First-principles data

At the PBEsol level, TiNiGeV (Pmn2₁) shows a volume of the unit cell of 106.9 Å³ and a number of formula units Z of 2.